We ran MACE-MPA-0 (machine-learned potential) on NaAuO2 [C2/m] and found that its conventional cell volume is 114.2 Å³ and its number of formula units Z is 2.
We ran DFT-PBEsol on Mg2Ni3O8 [C2/m, monoclinic] and found that its conventional cell volume is 251.0 Å³ and its number of formula units Z is 2.
When Ca2InGaN2 [P4mm, tetragonal] is calculated with DFT (LDA), the conventional cell volume is 96.85 Å³, the number of formula units Z is 1 and the volume per atom is 16.14 Å³.
When LuPO4 [P4/nbm, tetragonal] is calculated with DFT (r2SCAN), the conventional cell volume is 125.0 Å³ and the number of atoms in the cell is 12.